Calculated properties

At the r2SCAN+U level, KMnInF6 in P-31c shows a ΔE_hull of 25 meV per atom and a calculated density of 3.50 g/cm³.

According to GGA-PBEsol, PdAuIn2 in P-3m1 (+1.5% biaxial strain in the (0001) plane) has an average DOS within approximately ±0.2 eV of the Fermi level of 0.405 states/eV per atom, a mean Fermi speed of 9.553 10⁵ m/s, an E(ε) − E(0) of 4.261 meV per atom and a mean biaxial stress (tension positive) of 2.151 GPa.

At the r2SCAN with HSE06 band edges level, Ru on top of a-Al2O3 (remark: a learned potential made the glass; doubtful) shows a p-type SBH of 3.82 eV.

According to r2SCAN+U, Ba2V3O8(OH) in P2_1/m has a magnetic moment per atom of 0.00 μB/atom.